First-principles data

When Na2ZrSiO5 [P21/c] is calculated with r²SCAN, the net magnetic moment is 0.00 μB per formula unit.

We ran GGA-PBE on L12 Ni3Fe [Pm-3m] and found that its net magnetic moment is 4.85 μB per formula unit.

We ran r2SCAN+rVV10 on 3R-WS2 [R3m] and found that its net magnetic moment is 0.00 μB per formula unit.

When ZrFe₆Ge₄Si₂ [#191] is calculated with GGA-PBEsol (remark: doubtful), the net magnetic moment is 0.00 μB per formula unit.

When Ti₆Al₂C [#225] is calculated with MS-PBEl, the net magnetic moment is 2.15 μB per formula unit.

When LaAgTe₂ [#166] is calculated with r2SCAN+rVV10, the net magnetic moment is 0.00 μB per formula unit.

When PtCr₂O₈ [#12] is calculated with r2SCAN+D4, the net magnetic moment is 0.00 μB per formula unit.

When Cd₂Zn₂Te₃Se [#5] is calculated with r2SCAN+rVV10, the net magnetic moment is 0.00 μB per formula unit.